| Compound | Space group | Case | Functional | Remark | Result |
|---|---|---|---|---|---|
| CdSSe2Zn2 | #8 | - | Stillinger-Weber (force field) | without LO-TO splitting | maximum zone-center phonon frequency (no LO-TO splitting) 432 cm^-1 |
| GaInS3 | #36 | -0.5% [001] uniaxial strain | r2SCAN+D3(BJ) | - | average volume per atom 22.2 Å3/atom |
| InMoO4 | C2/c | - | r2SCAN+U | - | n(O 2p) per atom summed over filled states 4.8; occupied O 2p band center relative to the valence band maximum -3.92 eV |
| W (100) (Pm-3n)/cubic Lu2Ti2O7 (100) | - | - | r2SCAN+rVV10 with HSE06 band edges | this method failed a lab check: a barrier's change between two metals on one substrate | n-type Schottky barrier height 0.427 eV; p-type Schottky barrier height 3.84 eV |
| PdSiSe3 | C2/m | (001) surface, ending in Se over Si | r2SCAN+rVV10 | - | outward displacement of the outermost Se atoms relative to the slab centre -0.02 Å |
| Ba3O7Sr4 | #71 | (011) surface plane, outermost layer a half layer of O, subsurface Sr, O, Sr, O and Ba, from the bulk band edges | r2SCAN | - | E_vac − E_CBM 0.74 eV |
| β-(AlxGa1−x)2O3 (x = 0.125)/β-(AlxGa1−x)2O3 (x = 0.375) heterostructure, (001) orientation, at the in-plane lattice constant of β-Ga2O3 | - | - | a dielectric-dependent hybrid with spin–orbit coupling | - | conduction band lineup (β-Al0.75Ga1.25O3 measured from β-Al0.25Ga1.75O3) 0.438 eV; theoretical band gap E_g of β-Al0.25Ga1.75O3 5.23 eV; theoretical band gap E_g of β-Al0.75Ga1.25O3 5.71 eV |
| Cs4PuS8Th3 | #166 | - | r2SCAN+rVV10 | - | n(Pu 5f) per atom summed over filled states 5.6; Pu 5f-band center vs. E_F (occupied states) -0.76 eV; n(S 3p) per atom summed over filled states 4.7; S 3p-band center vs. E_F (occupied states) -4.26 eV |
| Co5Ti | #65 | - | r2SCAN | - | n(Ti 3d) per atom summed over filled states 3.0; Ti 3d-band center vs. E_F (occupied states) -2.64 eV; n(Co 3d) per atom summed over filled states 7.8; Co 3d-band center vs. E_F (occupied states) -2.66 eV |
| Cu2Pd2Sn | #12 | (001) surface plane, t_film = 13.6 Å | HSE06 | doubtful: it includes the strain energy of another functional's geometry | surface formation energy 1.37 J/m2 |
| Zr2TiNi3PdAs4 | Pm | - | r2SCAN | - | electronic density of states at the Fermi level N(E_F) 0.15 per eV per atom |
| Ga2InP2Sb | #44 | (100) surface plane, t_film = 8.1 Å | PBEsol | - | theoretical direct gap E_g,dir 0.735 eV |
| AgAuLaSn | #216 | - | r2SCAN | - | spectral reflectance R(λ) at 450 nm 45 %; spectral reflectance R(λ) at 550 nm 52 %; spectral reflectance R(λ) at 633 nm 68 %; spectral reflectance R(λ) at 650 nm 71 % |
| palmierite-type Ba3O8P2 | - | Y_Ba, 3a site at (0, 0, 0) | r2SCAN with HSE06 band edges | - | charge-state transition level (0/+) referenced to the VBM 5.84 eV; charge-state transition level (0/+) under the CBM 1.16 eV; charge-state transition level (−/0) referenced to the VBM 5.96 eV; charge-state transition level (−/0) under the CBM 1.04 eV; charge-state transition level (3−/−) referenced to the VBM 5.99 eV; charge-state transition level (3−/−) under the CBM 1.01 eV |
| Cu5NiPt4 | #123 | lattice fixed to that of Pt4AuCu5 | r2SCAN | - | electronic density of states near the Fermi level (within about 0.2 eV) 0.894 states/eV per atom; spin polarization near the Fermi level -29.62 %; largest single-site spin moment (m_max) 0.538 Bohr magnetons |
| AuCl2IK2Rb2 | #10 | - | rev-vdW-DF2 | doubtful | harmonic mean of the directional hole effective masses 1.644 m₀ |
| trigonal SrMg2Sb2 (0001) on rhombohedral RbErS2 (0001) | - | - | r2SCAN+rVV10 with HSE06 band edges | 4f levels left out | valence band lineup (SrMg2Sb2 measured from RbErS2) -0.94 eV; conduction band lineup (SrMg2Sb2 measured from RbErS2) -2.81 eV |
| O6Pa2Pb | #71 | - | r2SCAN | - | magnetic moment per atom 0.00 μB/atom |
| OSZn2 | #122 | N_O | r2SCAN with HSE06 band edges | - | number of unpaired electrons in the 0 charge state 1; number of unpaired electrons in the -1 charge state 0.00 |
| GaAlP2 | I-42d | Ga vacancy | r2SCAN with HSE06 band edges | further charges may be stable | charge-state transition level (+/3+) referenced to the VBM 0.56 eV; charge-state transition level (+/3+) under the CBM 1.72 eV; charge-state transition level (−/+) referenced to the VBM 1.03 eV; charge-state transition level (−/+) under the CBM 1.25 eV; charge-state transition level (3−/2−) referenced to the VBM 1.70 eV; charge-state transition level (3−/2−) under the CBM 0.59 eV |
| Sc2VO4(AsO4) | I-4m2 | at 300 K | r2SCAN | - | κ_ph 4.4 W/(m K); κ_lat without phonon-isotope scattering 4.4 W/(m K); lattice thermal conductivity at a grain size of 100 nm 3.7 W/(m K); thermal diffusivity α (lattice only) 1.7 mm²/s; isochoric heat capacity Cv 2.59 MJ/(m³ K); heat-capacity-weighted relative anharmonic linewidth (% of phonon frequency) 2.9 |
| C14H20O3S | #5 | - | r2SCAN+rVV10 shifted to the HSE06 gap | - | long-wavelength limit of the optical refractive index n_∞ 1.65; ε_∞ 2.71; n at 589 nm 1.67; optical birefringence (λ → ∞) 0.156; birefringence Δn at 589 nm 0.176; Abbe number (ν_d) 37 |
| Hg2O5Re | #2 | - | r2SCAN | - | r2SCAN-calculated gap in the absence of spin-orbit effects 1.71 eV |
| NiTe2V | #164 | - | r2SCAN | - | elastic shear modulus 31 GPa; Young's modulus 80 GPa |